Simulation summary

Formula, Space group, System, Functional, Remark, Result
melilite-type Na2ZnV2O7, -, p-type transport, HSE06 + SOC, -, Seebeck coefficient at 900 K and a carrier concentration of 1e+18 cm⁻³ 800 μV K⁻¹; Seebeck coefficient at 900 K and a carrier concentration of 1e+19 cm⁻³ 602 μV K⁻¹; Seebeck coefficient at 900 K and a carrier concentration of 1e+20 cm⁻³ 403 μV K⁻¹; Seebeck coefficient at 900 K and a carrier concentration of 1e+21 cm⁻³ 208 μV K⁻¹
ordered Ga0.5Al0.5Sb, I-42d, negative charge carriers (e⁻), r2SCAN + SOC, "The undoped crystal's own electrons and holes change the coefficient by 10 μV/K or more up to 10¹⁸ per cm³ at 900 K, and the second set's often at heavier doping and lower temperature too. Those values hang on the gap, and on giving electrons and holes the same relaxation time. r2SCAN usually makes a gap too narrow. HSE06 gives these bands a gap of 1.23 eV", Seebeck coefficient at 900 K and a carrier concentration of 1e+18 cm⁻³ -613 μV K⁻¹; Seebeck coefficient at 900 K and a carrier concentration of 1e+19 cm⁻³ -464 μV K⁻¹; Seebeck coefficient at 900 K and a carrier concentration of 1e+20 cm⁻³ -276 μV K⁻¹; Seebeck coefficient at 900 K and a carrier concentration of 1e+21 cm⁻³ -120 μV K⁻¹
Y3NTe3, P21/c, negative charge carriers (e⁻), HSE06 + SOC, -, Seebeck coefficient at 900 K and a carrier concentration of 1e+18 cm⁻³ -696 μV K⁻¹; Seebeck coefficient at 900 K and a carrier concentration of 1e+19 cm⁻³ -498 μV K⁻¹; Seebeck coefficient at 900 K and a carrier concentration of 1e+20 cm⁻³ -301 μV K⁻¹; Seebeck coefficient at 900 K and a carrier concentration of 1e+21 cm⁻³ -118 μV K⁻¹
barytocalcite BaCa(CO3)2, -, negative charge carriers (e⁻), r2SCAN + SOC, -, Seebeck coefficient at 900 K and a carrier concentration of 1e+18 cm⁻³ -751 μV K⁻¹; Seebeck coefficient at 900 K and a carrier concentration of 1e+19 cm⁻³ -553 μV K⁻¹; Seebeck coefficient at 900 K and a carrier concentration of 1e+20 cm⁻³ -356 μV K⁻¹; Seebeck coefficient at 900 K and a carrier concentration of 1e+21 cm⁻³ -167 μV K⁻¹
MgGaAlSe4, I-4, p-type transport, r2SCAN + SOC, -, Seebeck coefficient at 900 K and a carrier concentration of 1e+18 cm⁻³ 761 μV K⁻¹; Seebeck coefficient at 900 K and a carrier concentration of 1e+19 cm⁻³ 563 μV K⁻¹; Seebeck coefficient at 900 K and a carrier concentration of 1e+20 cm⁻³ 367 μV K⁻¹; Seebeck coefficient at 900 K and a carrier concentration of 1e+21 cm⁻³ 183 μV K⁻¹
SrP, P-62m, holes, r2SCAN + SOC, "The undoped crystal's own electrons and holes change the coefficient by 10 μV/K or more up to 10¹⁹ per cm³ at 900 K, and the second set's often at heavier doping and lower temperature too. Those values hang on the gap, and on giving electrons and holes the same relaxation time. r2SCAN usually makes a gap too narrow. HSE06 gives these bands a gap of 1.12 eV", Seebeck coefficient at 900 K and a carrier concentration of 1e+18 cm⁻³ 93 μV K⁻¹; Seebeck coefficient at 900 K and a carrier concentration of 1e+19 cm⁻³ 430 μV K⁻¹; Seebeck coefficient at 900 K and a carrier concentration of 1e+20 cm⁻³ 257 μV K⁻¹; Seebeck coefficient at 900 K and a carrier concentration of 1e+21 cm⁻³ 93 μV K⁻¹
CaMg5Bi4, P-3m1, p-type transport, HSE06 + SOC, -, Seebeck coefficient at 900 K and a carrier concentration of 1e+18 cm⁻³ -75 μV K⁻¹; Seebeck coefficient at 900 K and a carrier concentration of 1e+19 cm⁻³ -66 μV K⁻¹
V2O3(SeO4)2, C2/c, negative charge carriers (e⁻), r2SCAN + SOC, -, Seebeck coefficient at 900 K and a carrier concentration of 1e+18 cm⁻³ -765 μV K⁻¹; Seebeck coefficient at 900 K and a carrier concentration of 1e+19 cm⁻³ -567 μV K⁻¹; Seebeck coefficient at 900 K and a carrier concentration of 1e+20 cm⁻³ -368 μV K⁻¹; Seebeck coefficient at 900 K and a carrier concentration of 1e+21 cm⁻³ -171 μV K⁻¹
Rb2PdC2, P-3m1, negative charge carriers (e⁻), r2SCAN + SOC, -, Seebeck coefficient at 900 K and a carrier concentration of 1e+18 cm⁻³ -660 μV K⁻¹; Seebeck coefficient at 900 K and a carrier concentration of 1e+19 cm⁻³ -462 μV K⁻¹; Seebeck coefficient at 900 K and a carrier concentration of 1e+20 cm⁻³ -268 μV K⁻¹; Seebeck coefficient at 900 K and a carrier concentration of 1e+21 cm⁻³ -98 μV K⁻¹
Ba3W2O9, R-3c, holes, HSE06 + SOC, -, Seebeck coefficient at 900 K and a carrier concentration of 1e+18 cm⁻³ 786 μV K⁻¹; Seebeck coefficient at 900 K and a carrier concentration of 1e+19 cm⁻³ 588 μV K⁻¹; Seebeck coefficient at 900 K and a carrier concentration of 1e+20 cm⁻³ 389 μV K⁻¹; Seebeck coefficient at 900 K and a carrier concentration of 1e+21 cm⁻³ 192 μV K⁻¹
BaSi7N10, Pc, negative charge carriers (e⁻), HSE06 + SOC, -, Seebeck coefficient at 900 K and a carrier concentration of 1e+18 cm⁻³ -606 μV K⁻¹; Seebeck coefficient at 900 K and a carrier concentration of 1e+19 cm⁻³ -408 μV K⁻¹; Seebeck coefficient at 900 K and a carrier concentration of 1e+20 cm⁻³ -215 μV K⁻¹; Seebeck coefficient at 900 K and a carrier concentration of 1e+21 cm⁻³ -67 μV K⁻¹
Ba2ZnSi2O7, C2/c, p-type transport, HSE06 + SOC, -, Seebeck coefficient at 900 K and a carrier concentration of 1e+18 cm⁻³ 794 μV K⁻¹; Seebeck coefficient at 900 K and a carrier concentration of 1e+19 cm⁻³ 596 μV K⁻¹; Seebeck coefficient at 900 K and a carrier concentration of 1e+20 cm⁻³ 398 μV K⁻¹; Seebeck coefficient at 900 K and a carrier concentration of 1e+21 cm⁻³ 201 μV K⁻¹
Rb2AgTaS4, Fddd, p-type transport, r2SCAN + SOC, -, Seebeck coefficient at 900 K and a carrier concentration of 1e+18 cm⁻³ 781 μV K⁻¹; Seebeck coefficient at 900 K and a carrier concentration of 1e+19 cm⁻³ 582 μV K⁻¹; Seebeck coefficient at 900 K and a carrier concentration of 1e+20 cm⁻³ 385 μV K⁻¹; Seebeck coefficient at 900 K and a carrier concentration of 1e+21 cm⁻³ 192 μV K⁻¹
Ba2CuO2F, R-3m, p-type transport, r2SCAN + SOC, "The holes are so heavy that they may hop rather than move in bands, which the calculation assumes", Seebeck coefficient at 900 K and a carrier concentration of 1e+18 cm⁻³ 892 μV K⁻¹; Seebeck coefficient at 900 K and a carrier concentration of 1e+19 cm⁻³ 694 μV K⁻¹; Seebeck coefficient at 900 K and a carrier concentration of 1e+20 cm⁻³ 495 μV K⁻¹; Seebeck coefficient at 900 K and a carrier concentration of 1e+21 cm⁻³ 295 μV K⁻¹
Rb2PbCl6, Fm-3m, holes, r2SCAN + SOC, -, Seebeck coefficient at 900 K and a carrier concentration of 1e+18 cm⁻³ 823 μV K⁻¹; Seebeck coefficient at 900 K and a carrier concentration of 1e+19 cm⁻³ 630 μV K⁻¹; Seebeck coefficient at 900 K and a carrier concentration of 1e+20 cm⁻³ 432 μV K⁻¹; Seebeck coefficient at 900 K and a carrier concentration of 1e+21 cm⁻³ 235 μV K⁻¹
WO2(TeO3), Cc, negative charge carriers (e⁻), r2SCAN + SOC, -, Seebeck coefficient at 900 K and a carrier concentration of 1e+18 cm⁻³ -805 μV K⁻¹; Seebeck coefficient at 900 K and a carrier concentration of 1e+19 cm⁻³ -607 μV K⁻¹; Seebeck coefficient at 900 K and a carrier concentration of 1e+20 cm⁻³ -408 μV K⁻¹; Seebeck coefficient at 900 K and a carrier concentration of 1e+21 cm⁻³ -208 μV K⁻¹
Ti9SnO20, C2/m, p-type transport, r2SCAN + SOC, -, Seebeck coefficient at 900 K and a carrier concentration of 1e+18 cm⁻³ 710 μV K⁻¹; Seebeck coefficient at 900 K and a carrier concentration of 1e+19 cm⁻³ 512 μV K⁻¹; Seebeck coefficient at 900 K and a carrier concentration of 1e+20 cm⁻³ 315 μV K⁻¹; Seebeck coefficient at 900 K and a carrier concentration of 1e+21 cm⁻³ 128 μV K⁻¹
Bi4Te3Se3, Cm, electrons, HSE06 + SOC, -, Seebeck coefficient at 900 K and a carrier concentration of 1e+18 cm⁻³ -35 μV K⁻¹; Seebeck coefficient at 900 K and a carrier concentration of 1e+19 cm⁻³ -89 μV K⁻¹; Seebeck coefficient at 900 K and a carrier concentration of 1e+20 cm⁻³ -120 μV K⁻¹
C4H5AgN2, P21/c, negative charge carriers (e⁻), r2SCAN + SOC, -, Seebeck coefficient at 900 K and a carrier concentration of 1e+18 cm⁻³ -778 μV K⁻¹; Seebeck coefficient at 900 K and a carrier concentration of 1e+19 cm⁻³ -580 μV K⁻¹; Seebeck coefficient at 900 K and a carrier concentration of 1e+20 cm⁻³ -381 μV K⁻¹; Seebeck coefficient at 900 K and a carrier concentration of 1e+21 cm⁻³ -179 μV K⁻¹
HfZr2Ni3PdAs4, Pm, negative charge carriers (e⁻), r2SCAN + SOC, "The undoped crystal's own electrons and holes change the coefficient by 10 μV/K or more up to 10²¹ per cm³ at 300 K, up to 10²¹ at 600 K and up to 10²¹ at 900 K, and the second set's often at heavier doping and lower temperature too. Those values hang on the overlap, and on giving electrons and holes the same relaxation time. r2SCAN can close a real gap. HSE06 gives these bands no gap", Seebeck coefficient at 900 K and a carrier concentration of 1e+18 cm⁻³ -16 μV K⁻¹; Seebeck coefficient at 900 K and a carrier concentration of 1e+19 cm⁻³ -16 μV K⁻¹; Seebeck coefficient at 900 K and a carrier concentration of 1e+20 cm⁻³ -18 μV K⁻¹; Seebeck coefficient at 900 K and a carrier concentration of 1e+21 cm⁻³ -39 μV K⁻¹
WGe2, Pnma, p-type transport, r2SCAN + SOC, "The undoped crystal's own electrons and holes change the coefficient by 10 μV/K or more up to 10²¹ per cm³ at 300 K, up to 10²¹ at 600 K and up to 10²¹ at 900 K, and the second set's often at heavier doping and lower temperature too. Those values hang on the overlap, and on giving electrons and holes the same relaxation time. HSE06 gives these bands no gap", Seebeck coefficient at 900 K and a carrier concentration of 1e+19 cm⁻³ 5 μV K⁻¹; Seebeck coefficient at 900 K and a carrier concentration of 1e+20 cm⁻³ 9 μV K⁻¹; Seebeck coefficient at 900 K and a carrier concentration of 1e+21 cm⁻³ 30 μV K⁻¹
In2Se2S, I41md, holes, HSE06 + SOC, -, Seebeck coefficient at 900 K and a carrier concentration of 1e+18 cm⁻³ 716 μV K⁻¹; Seebeck coefficient at 900 K and a carrier concentration of 1e+19 cm⁻³ 518 μV K⁻¹; Seebeck coefficient at 900 K and a carrier concentration of 1e+20 cm⁻³ 324 μV K⁻¹; Seebeck coefficient at 900 K and a carrier concentration of 1e+21 cm⁻³ 142 μV K⁻¹
Ag2In2SeS3, C2, negative charge carriers (e⁻), r2SCAN + SOC, "The undoped crystal's own electrons and holes change the coefficient by 10 μV/K or more up to 10¹⁸ per cm³ at 900 K, and the second set's often at heavier doping and lower temperature too. Those values hang on the gap, and on giving electrons and holes the same relaxation time. r2SCAN usually makes a gap too narrow. HSE06 gives these bands a gap of 1.36 eV", Seebeck coefficient at 900 K and a carrier concentration of 1e+18 cm⁻³ -355 μV K⁻¹; Seebeck coefficient at 900 K and a carrier concentration of 1e+19 cm⁻³ -198 μV K⁻¹; Seebeck coefficient at 900 K and a carrier concentration of 1e+20 cm⁻³ -74 μV K⁻¹
BiZnO2F, P4mm, negative charge carriers (e⁻), HSE06 + SOC, -, Seebeck coefficient at 900 K and a carrier concentration of 1e+18 cm⁻³ -537 μV K⁻¹; Seebeck coefficient at 900 K and a carrier concentration of 1e+19 cm⁻³ -340 μV K⁻¹; Seebeck coefficient at 900 K and a carrier concentration of 1e+20 cm⁻³ -154 μV K⁻¹